DFT results

* Hf2SiAs3 (space group P-4m2): derived from Eliashberg theory (on r2SCAN's linear response, with PBEsol's spin-orbit correction) depairing current density Jd of the defect-free crystal 1.43 MA/cm²